DFT results

When Mg3PtAu2 (P4/mmm) is calculated with r2SCAN, the cell volume per atom is 17 Å^3/atom.
We ran r2SCAN+U on ScZrV2O6 (P1) and found that its theoretical lowest direct bandgap is 0.74 eV.
We ran r2SCAN+rVV10 on an ordered Hg0.25Zn0.75Se(010) slab (Pmn21) (Zn2Se2 termination above Se) and found that its theoretical energy gap at the surface is 1.12 eV.
When Th2Si (I4/mcm) is calculated with r2SCAN, the bulk modulus is 82 GPa.
We ran HSE06 on K2Tl3AgBr6 (C2/m) and found that its theoretical bandgap energy is 3.5 eV.
We ran r2SCAN on CaSnO3 (calcium stannate) (Cmcm) and found that its single-axis r.m.s. amplitude of vibration of O at 0 K is 5.3 pm, its single-axis r.m.s. amplitude of vibration of O at 300 K is 7.3 pm, its single-axis r.m.s. amplitude of vibration of Ca at 0 K is 4.7 pm, its single-axis r.m.s. amplitude of vibration of Ca at 300 K is 7.8 pm, its single-axis r.m.s. amplitude of vibration of Sn at 0 K is 3.0 pm and its single-axis r.m.s. amplitude of vibration of Sn at 300 K is 5.7 pm.
When Cr2O5 (Cmcm) is calculated with r2SCAN+U+rVV10, the total magnetic moment per atom is 0.0 μB/atom.
When Cs3HSe2O8 (C2/m) is calculated with r2SCAN, the modulus of rigidity (G) is 10.2 GPa, the Young's modulus E is 26.5 GPa, the Poisson ratio (ν) is 0.30, the crystallographic density D_x is 4.16 g/cm^3, the K is 21.5 GPa and the universal anisotropy index A^U is 1.0.
When CPO2NF2 (I-4) is calculated with r2SCAN+rVV10, the energy above the hull (EAH) is 102 meV/atom, the E_coh is 5.05 eV per atom and the crystallographic density D_x is 2.18 g/cm^3.
We ran the RPA on a reaction (on r2SCAN's orbitals) on Rb2AlH5 (P4/mmm) and found that its RPA H2 release energy is 0.90 eV per molecule.
When C20H15BrN2OS (P-1) is calculated with r2SCAN with spin–orbit coupling, the VB spin splitting is 0.00 meV, the coefficient α of the SOC-induced valence-band spin splitting is 0.00 eV Å, the conduction-band spin splitting Δ_c is 0.00 meV and the spin-splitting coefficient α for conduction electrons is 0.00 eV Å.
We ran r2SCAN on LaYNi2Al4 (Amm2) and found that its plasma energy is 3.59 eV, its Fermi velocity v_F (rms) is 4.46 ×10⁵ m/s, its resistivity–mean free path product (ρλ) is 18.4 ×10⁻¹⁶ Ω m², its minimum plasma frequency is 2.85 eV, its largest principal plasma frequency is 4.24 eV and its figure of merit ρλ along the optimal transport axis is 13.3 ×10⁻¹⁶ Ω m².
When holes in ZnInON (Pmc21) is calculated with r2SCAN with spin–orbit coupling (remark: The undoped crystal's own electrons and holes change the coefficient by 10 μV/K or more up to 10¹⁸ per cm³ at 300 K, up to 10¹⁹ at 600 K and up to 10²⁰ at 900 K, and the second set's often at heavier doping and lower temperature too. Those values, of which some even have their sign reversed, hang on the gap, and on giving electrons and holes the same relaxation time. r2SCAN usually makes a gap too narrow. HSE06 gives these bands a gap of 1.10 eV), the maximum power factor per unit relaxation time (PF/τ) at 300 K is 16 ×10¹⁰ W/(m K² s), the maximum power factor per unit relaxation time (PF/τ) at 600 K is 40 ×10¹⁰ W/(m K² s) and the maximum power factor per unit relaxation time (PF/τ) at 900 K is 66 ×10¹⁰ W/(m K² s).
We ran r2SCAN+rVV10 on CrO3 (chromium trioxide) (Ama2) and found that its density of states effective mass for electrons is 13 mₑ, its effective DOS N_c (T = 300 K) is 1.2e+21 cm⁻³, its energy difference between the first and second conduction bands is 0.42 eV, its hole effective mass is 2.5 mₑ, its density of states effective mass of holes is 7.8 mₑ and its N_v at 300 K is 5.5e+20 cm⁻³.
When NaGeWO5 (C2/c) is calculated with r2SCAN+U, the avg. Bader charge (Na) is 0.90 e, the avg. Bader charge (Ge) is 2.48 e, the avg. Bader charge (W) is 2.97 e and the avg. Bader charge (O) is -1.27 e.
When Mn2V3O8 (C2/m) is calculated with PBEsol, the spin polarization near E_F is 39.92 % and the highest spin magnetic moment among all atomic sites is 3.853 μB.
We ran r2SCAN on CsPr(SO4)2 (Pnna) and found that its effective mass of electrons along the crystallographic a axis is 1.7 mₑ and its effective electron mass in the c direction is 25 mₑ.
We ran r2SCAN on SrAg5 (P6/mmm) and found that its worst-axis ρ_0λ is 15.5 ×10⁻¹⁶ Ω m².
We ran r2SCAN+rVV10 on Im-3m Li(110) on Im-3m Fe(110) and found that its work of separation W_sep is 2.21 J m-2, its shortest interatomic distance across the interface is 2.51 Å and its Φ(Li) − Φ(Fe) is -1.77 eV.
When AgMgSn2Se4 (P2/m) is calculated with r2SCAN, the Re ε_r at 633 nm wavelength is 9.9 and the imaginary dielectric function ε_2(633 nm) is 7.7.
When Na2TlInI4 (P2/m) is calculated with PBEsol, the lowest ω_opt(Γ) (< 0 if imaginary) is 23.60 cm⁻¹, the mean electronic dielectric constant ε_∞ is 4.875 and the direction-averaged n(0) is 2.208.
We ran r2SCAN on SrO3 (Aea2) and found that its lowest ω_opt(Γ) (< 0 if imaginary) is 62.28 cm⁻¹.
We ran r2SCAN+rVV10 shifted to the HSE06 gap on Li2BaPtCl8 (P-1) and found that its n(589 nm) at 25° from c is 2.01, its n (λ = 589 nm, E at 42° to b) is 2.05 and its refractive index at 589 nm in a direction 34° from the a axis is 2.10.
We ran PBEsol on a Vac_Ag⁰ center (next to 7 Ag and 6 Cu) in Ag5Cu6Al (Cm) (relative to the pure elements, supercell of 36 atoms) and found that its formation energy E_f is 1.3 eV.